First-principles data

- CuPuBr6 [C2/m]: r2SCAN+rVV10 saturation magnetisation μ_0M_s 0.14 T